DFT results

When VCl₃ [R3̄] is calculated with optB86b-vdW, the spin moment of V is 1.70 μB.